DFT results

compound; symmetry; theory; bulk over shear modulus; longitudinal sound speed [km/s]; transverse sound speed [km/s]; mean sound speed [km/s]; Debye temperature [K]; minimum lattice thermal conductivity [W/(m K)]; experiment
GeO₂; Ima2; r2SCAN; 1.82; 4.05; 2.28; 2.54; 282; 0.67; "GeO2 (amorphous): Debye temperature 307 K (from elastic constants, sound velocities); GeO2 (rutile, P42/mnm): longitudinal speed of sound 8.56 km/s (293 K, Hill average of single-crystal elastic constants, ultrasonic pulse), transverse speed of sound 4.85 km/s (polycrystal)"